Computed values

Compound	Space group	Functional	Cell volume V (12 atoms) [Å³]
cadmium monosulfide	#59	SevenNet-0 (machine-learned potential)	343.7